Calculated properties

| crystal | symmetry | case | method | result |
|---|---|---|---|---|
| ordered In₀.₄Ga₀.₆P₀.₆As₀.₄ | R3m, rhombohedral | (112̄0) in-plane biaxial strain of +1.5%, no out-of-plane cell relaxation | r2SCAN | mean NN distance 2.454 Å; shortest center-to-vertex distance in the As coordination polyhedron 2.467 Å; longest As bond length in the first coordination shell 2.674 Å |
| EuRu₄Sb₁₂ | Im3̄, cubic | - | r2SCAN | volume dependence of the magnetic moment, ∂ln m/∂ln V 0.44; incompressibility K 101 GPa |
| BaNiTeO₆ | P312, trigonal | - | r2SCAN+U shifted to the HSE06 gap | direct absorption onset at α = 1 μm⁻¹ 3.22 eV; calculated blueshift of the absorption onset from the bandgap 0.06 eV; direct absorption onset at α = 10 μm⁻¹ 3.43 eV; direct absorption coefficient at 589 nm 0.00 per μm; ideal PCE at 0.5 μm absorber thickness (direct transitions only) 2.7 % |
| BaAu₂SnSeS₃ | P1, triclinic | - | r2SCAN and r2SCAN+rVV10 | largest linear electro-optic coefficient 4.65 pm/V; (n³r)_max 73.3 pm/V; maximum electro-optic figure of merit n³r/ε (ε along the field) 5.76 pm/V |
| CaFe2O4-type strontium yttrium oxide | - | magnesium-on-yttrium substitution, 4c (0.08, 0.25, 0.39) | r2SCAN with HSE06 band edges | zero-phonon line energy E_ZPL for capture of an electron by the defect with charge 0 4.21 eV; dFC (electron capture, initial charge state 0) 1.18 eV; average phonon energy ⟨ħω⟩ for electron trapping at a defect of charge 0 45 meV; lower limit on the Huang–Rhys factor for electron capture by a center of charge 0 26.1; configuration-coordinate crossing-point barrier for electron capture by the 0 charge state 1.96 eV; vertical emission energy for radiative electron capture by the 0 state 3.04 eV |
| MgZnZrO₄ | Imma, orthorhombic | - | r2SCAN | modulus of rigidity (G) 74.4 GPa; modulus of elasticity in tension 192 GPa; Poisson's ratio σ 0.29; D_calc 4.95 g/cc; incompressibility K 151 GPa; universal anisotropy factor AU 0.52 |
| NbCoRu | P63/mmc | - | r2SCAN | modulus of rigidity (G) 109 GPa; modulus of elasticity in tension 285 GPa; Poisson's ratio σ 0.31; D_calc 10.2 g/cc; incompressibility K 249 GPa; universal anisotropy factor AU 0.32 |
| K₃CaCe₂S₆ | C2/m, monoclinic | - | r2SCAN+rVV10 | ⟨V_Bader⟩(K) 21.1 Å³; ⟨V_Bader⟩(Ca) 13.7 Å³; ⟨V_Bader⟩(Ce) 19.3 Å³; ⟨V_Bader⟩(S) 34.4 Å³ |